formula & symmetry & case & method & result \\
\hline
Ca3Mg4In4 & Immm & - & r2SCAN meta-GGA & interband ε2 (3 eV) 8.8; interband ε2 (5 eV) 4.2 \\
LaAuAs & P3m1 & - & r2SCAN meta-GGA & interband ε2 (0.5 eV) 0.57; interband ε2 (0.75 eV) 9.1; interband ε2 (1 eV) 7.1; interband ε2 (1.25 eV) 10; interband ε2 (1.5 eV) 14; interband ε2 (2 eV) 20 \\
hexagonal ThRhSn & P$\bar{6}$2m, #189 & - & r2SCAN meta-GGA & field gradient Vzz (Th) -12.7 ×10²¹ V/m²; field gradient's asymmetry (Th) 0.22; quadrupole coupling size (Th) 952 MHz; highest NQR line (Th) 283 MHz; field gradient Vzz (Sn) 8.24 ×10²¹ V/m²; field gradient's asymmetry (Sn) 0.28 \\
tetragonal Na$_{3}$H$_{2}$At & I4/mmm, #139 & -1% biaxial strain in the (001) plane & GGA-PBEsol & static permittivity 9.7 \\
orthorhombic Cu$_{4}$ZnAl$_{3}$ & Pmma, #51 & - & r2SCAN meta-GGA & nearest neighbours (Cu–Al) 2.55 Å; nearest neighbours (Cu–Zn) 2.58 Å \\
Ag2GeP2 & I-42d & - & r2SCAN meta-GGA & bulk modulus 85 GPa \\
cubic La$_{4}$Pd$_{12}$Zn & Im$\bar{3}$m, #229 & - & r2SCAN meta-GGA & reflectance (450 nm) 47 %; reflectance (550 nm) 48 %; reflectance (633 nm) 46 %; reflectance (650 nm) 45 % \\
LaAcPd2P2 & P-3m1 & - & r2SCAN meta-GGA & nearest neighbours (Pd–P) 2.49 Å; nearest neighbours (La–P) 3.17 Å; nearest neighbours (Ac–Pd) 3.26 Å \\